{"formula": "LaZrZn2", "sg": "P4/mmm", "xc": "r2SCAN meta-GGA", "interband ε2 (0.5 eV)": 40, "interband ε2 (0.75 eV)": 34, "interband ε2 (1 eV)": 34, "interband ε2 (1.25 eV)": 32, "interband ε2 (1.5 eV)": 29, "interband ε2 (2 eV)": 18}
{"formula": "HoAl₃C₃", "sg": "P6₃/mmc, #194", "xc": "r2SCAN meta-GGA", "remark": "4f levels left out", "energy above hull [meV/atom]": 0.0, "density [g/cm³]": 5.39}
{"formula": "strontium scandate", "sg": "Fd3̄m, #227", "xc": "r2SCAN meta-GGA", "isochoric specific heat at 298 K [J/(g K)]": 0.576}
{"formula": "Cs2PbF6", "sg": "P-3m1", "xc": "vdW-DF3-opt2", "remark": "doubtful", "hole mass (harmonic mean over directions) [m_e]": 8.230}